formula & space group & method & remark & excess enthalpy over a mechanical mixture of Pmmm TaRuNiPt and Pmmm TiRuNiPt [meV per atom] \\
\hline
Ta₃TiRu₄Ni₄Pt₄ & Immm, #71 & vdW-DF2 & doubtful: it includes the strain energy of another functional's geometry & -3.051 \\